Calculations on monoclinic WICl₃ (C2/m) with r²SCAN+U+rVV10 yield a mean Bader basin volume (W) of 14.2 Å³, a mean Bader basin volume (I) of 38.6 Å³ and a mean Bader basin volume (Cl) of 29.6 Å³. Calculations on tetragonal LaRuIrP₂ (P4/nmm) with PBEsol yield a bulk modulus of 184 GPa. Calculations on orthorhombic Ca₃Pt (Pnma) with r2SCAN yield a formation energy of -0.6 eV/atom. With r²SCAN + spin-orbit coupling, we obtain for monoclinic Ba₃TeO₆ (P2₁/c) a valence spin splitting of 0.00 meV, a valence spin splitting coefficient α of 0.00 eV Å, a conduction spin splitting of 0.00 meV and a conduction spin splitting coefficient α of 0.00 eV Å.